First-principles data

formula; symmetry; method; result
Bi2PtLa6; P-62m; r2SCAN+rVV10; "energy above the convex hull 35 meV atom⁻¹; cohesive energy (E_coh) 4.95 eV/atom; density of states at the Fermi level 0.69 per eV per atom; band-structure Sommerfeld coefficient γ_band 14.67 mJ/(mol K²); calculated density 8.27 g/cc; E_form (SOC) -0.868 eV/atom"
MgSc2La6; C2/m; DFT-r2SCAN; "energy above the convex hull 63 meV atom⁻¹; cohesive energy (E_coh) 3.68 eV/atom; density of states at the Fermi level 1.27 per eV per atom; band-structure Sommerfeld coefficient γ_band 27.00 mJ/(mol K²); calculated density 5.34 g/cc"
Sn2Ca5P6; Pbam; DFT-r2SCAN; "Cv (T = 50 K) 74 J/(mol K); Cv (T = 100 K) 185 J/(mol K); Cv (T = 200 K) 274 J/(mol K); Cv (T = 298 K) 299 J/(mol K); Cv (T = 600 K) 317 J/(mol K); Cv (T = 1000 K) 322 J/(mol K)"
Nb5Si; Cmmm; DFT-r2SCAN; "energy above the convex hull 115 meV atom⁻¹; cohesive energy (E_coh) 6.35 eV/atom; density of states at the Fermi level 0.72 per eV per atom; band-structure Sommerfeld coefficient γ_band 10.20 mJ/(mol K²); calculated density 7.92 g/cc"